Crystal; Space group; Method; Result
Na3CoH6; Fm-3m; DFT-PBE; "unit cell volume 403.2 Å³; number of formula units Z 4; volume per atom 10.08 Å³"
Mg4As2O9; P-3c1; DFT-HSE06; "unit cell volume 292.2 Å³; number of atoms in the cell 30"
cubic CsO4Cl; -; DFT-PBEsol; unit cell volume (Z = 4) 484.2 Å³
C2 Cu1 Na1 O4; No. 2; DFT-HSE06; "unit cell volume 120.2 Å³; number of atoms in the cell 8"
Al3 As4 B1; No. 38; GFN1-xTB (tight binding); "unit cell volume 311.5 Å³; number of atoms in the cell 16"
Sc2S3 (scandium(III) sulfide); No. 167; vdW-DF; "unit cell volume (hexagonal axes) 660.8 Å³; number of atoms in the cell 30; volume per atom 22.03 Å³"
Ge1 Pa1; No. 225; DFT-r2SCAN; "unit cell volume 198.9 Å³; number of atoms in the cell 8"
Na3LaAc2Te6; C2/m; DFT-PBEsol; "unit cell volume 837.7 Å³; number of formula units Z 2"
Hg5 S2 Se3; No. 160; r²SCAN+SOC; "unit cell volume (hexagonal axes) 834.2 Å³; number of atoms in the cell 30"
fcc cobalt; -; DFT-PBEsol; unit cell volume (4 atoms) 41.47 Å³
SnO2; P21; DFT-r2SCAN; "unit cell volume 266.5 Å³; number of formula units Z 4"
Cd1 Li1 P1 Se4; No. 82; r²SCAN+rVV10; "unit cell volume 369.9 Å³; number of atoms in the cell 14"
Al1 Au1 Mg2 Pd1; No. 15; MACE-MPA-0 (machine-learned potential); "unit cell volume 368.3 Å³; number of formula units Z 4"
LaFeIrSi2; I-4m2; DFT-r2SCAN; unit cell volume (Z = 2) 172.5 Å³
Nb2Br7F3; C2; vdW-DF-cx; "unit cell volume 1399 Å³; number of atoms in the cell 48"
Nb4VSi3; I4/mcm; DFT-r2SCAN; "unit cell volume 490.2 Å³; number of formula units Z 4"